Calculated properties

Q: What does DFT (LDA) give for rutile osmium dioxide (+3.6% [110]/[001] shear strain)?
A: The electronic density of states near the Fermi level (within about 0.2 eV) is 0.531 states/eV per atom.

Task: estimate the DFT-r2SCAN result for intermetallic RuCoNi (100) [C2/m, monoclinic] (slab thickness = 20.9 Å).
Answer: electronic density of states near the Fermi level (within about 0.2 eV) 1.155 states/eV per atom, spin polarization around the Fermi energy -8.48 % and largest local magnetic moment (spin contribution) 2.052 μB

Q: What does r2SCAN+rVV10 give for CdSc3O [Pm-3m]?
A: The electronic density of states near the Fermi level (within about 0.2 eV) is 0.451 states/eV per atom.

Q: What does DFT-HSE06 give for intermetallic PtAg3 [Pm-3m, cubic]?
A: The electronic density of states near the Fermi level (within about 0.2 eV) is 0.256 states/eV per atom and the Fermi-surface average of v_F is 10.98 10⁵ m/s.

Q: What does DFT-PBEsol give for intermetallic RuCu2 [Immm, orthorhombic] (in the AgCu2 lattice)?
A: The electronic density of states near the Fermi level (within about 0.2 eV) is 1.224 states/eV per atom, the Fermi-surface average of v_F is 2.711 10⁵ m/s, the direction-averaged Drude plasma frequency is 5.114 eV and the orientation-averaged ρλ product is 7.073 10⁻¹⁶ Ω m².

Q: What does AM05 give for ordered Mg0.25Cd0.75O [Pmmm, orthorhombic] (+3% (001) biaxial strain)?
A: The electronic density of states near the Fermi level (within about 0.2 eV) is 0.074 states/eV per atom, the strain-induced change in total energy is 16.41 meV per atom and the avg. in-plane stress (+ = tension) is 7.054 GPa.

Q: What does HISS give for the (101) surface of La3Ti2N6 [I4/mmm] (7.7 Å film)?
A: The electronic density of states near the Fermi level (within about 0.2 eV) is 0.099 states/eV per atom.

Task: estimate the DFT-r2SCAN result for intermetallic YPd [Cmcm, orthorhombic] (uniaxial [010] strain of +1.2%).
Answer: electronic density of states near the Fermi level (within about 0.2 eV) 0.665 states/eV per atom, Fermi-surface average of v_F 4.913 10⁵ m/s, strain-induced change in total energy 0.927 meV per atom and longitudinal stress in uniaxial tension (+) or compression (−) 0.904 GPa

Task: estimate the r2SCAN+SOC result for NbVTa2 [Fm-3m].
Answer: electronic density of states near the Fermi level (within about 0.2 eV) 1.517 states/eV per atom and Fermi-surface average of v_F 4.499 10⁵ m/s

Task: estimate the r2SCAN+rVV10 result for ε-nickel nitride (+3% (10-10) biaxial strain).
Answer: electronic density of states near the Fermi level (within about 0.2 eV) 0.587 states/eV per atom

Q: What does DFT-HSE06 give for intermetallic NiAu (101) [P4/nmm, tetragonal] (slab thickness = 10.4 Å) (remark: doubtful: the cells may be in different spin or electronic states, so their differences needn't come from the stated change)?
A: The electronic density of states near the Fermi level (within about 0.2 eV) is 0.247 states/eV per atom, the spin polarization around the Fermi energy is -5.78 % and the largest local magnetic moment (spin contribution) is 1.042 μB.

Q: What does DFT-HSE06 give for intermetallic NiAuPd3Al [P-6m2, hexagonal]?
A: The electronic density of states near the Fermi level (within about 0.2 eV) is 0.266 states/eV per atom.

Task: estimate the MVS result for BaZnSi (barium zinc silicide) [P6_3/mmc, hexagonal].
Answer: electronic density of states near the Fermi level (within about 0.2 eV) 0.189 states/eV per atom

Task: estimate the DFT-HSE06 result for intermetallic CoPt4Ni [P4/mmm, tetragonal] ([100] axis strained by +2.25%, remaining dimensions unchanged).
Answer: electronic density of states near the Fermi level (within about 0.2 eV) 0.352 states/eV per atom, spin polarization around the Fermi energy -14.45 %, largest local magnetic moment (spin contribution) 2.469 μB, strain-induced change in total energy 8.649 meV per atom and longitudinal stress in uniaxial tension (+) or compression (−) 8.203 GPa

Q: What does v2-sregTM give for HfTa2NbC4 [R3m]?
A: The electronic density of states near the Fermi level (within about 0.2 eV) is 0.290 states/eV per atom.

Q: What does DFT-PBEsol give for Ti3InB4 (titanium indium boride) [Pmmm, orthorhombic] (in the Sc3InB4 lattice)?
A: The electronic density of states near the Fermi level (within about 0.2 eV) is 0.426 states/eV per atom.

Q: What does DFT-HSE06 give for Mg2Ge3 (magnesium germanide) [C2/m, monoclinic] (remark: doubtful)?
A: The electronic density of states near the Fermi level (within about 0.2 eV) is 0.294 states/eV per atom.

Q: What does rMGGAC give for Ga2B2N3Sb [P3m1]?
A: The electronic density of states near the Fermi level (within about 0.2 eV) is 0.156 states/eV per atom.

Q: What does r2SCAN+SOC give for Y4In3GaSe2 [Pm] (+2.4% uniaxial strain along [010])?
A: The electronic density of states near the Fermi level (within about 0.2 eV) is 0.214 states/eV per atom, the strain-induced change in total energy is 4.459 meV per atom and the longitudinal stress in uniaxial tension (+) or compression (−) is 2.412 GPa.

Q: What does DFT-PBEsol give for a (110) film of CoPtCuAl5 (about 8 Å thick, with Ti for the outermost Al)?
A: The electronic density of states near the Fermi level (within about 0.2 eV) is 0.549 states/eV per atom.

Q: What does vdW-DF3-opt2 give for intermetallic Hf2PdGa [Fm-3m, cubic]?
A: The electronic density of states near the Fermi level (within about 0.2 eV) is 1.236 states/eV per atom.

Q: What does DFT-r2SCAN give for intermetallic MgScIr4 [F-43m, cubic]?
A: The electronic density of states near the Fermi level (within about 0.2 eV) is 0.864 states/eV per atom, the G_Hill is 85.54 GPa, the Young's modulus (Voigt–Reuss–Hill average) is 227.8 GPa, the C11 is 302.4 GPa, the C12 is 187.1 GPa and the C44 is 111.4 GPa.

Task: estimate the DFT-PBEsol result for ordered Hf1.5Zr0.5BiP [P3m1, trigonal].
Answer: electronic density of states near the Fermi level (within about 0.2 eV) 0.262 states/eV per atom, G_Hill 68.78 GPa, Young's modulus (Voigt–Reuss–Hill average) 173.4 GPa, C11 180.9 GPa, C12 78.23 GPa and C13 93.86 GPa